Computed values

## tetragonal BaSr₂Ca₂Mg in I4̄m2, #119
PBEsol results
bulk elastic modulus: 15 GPa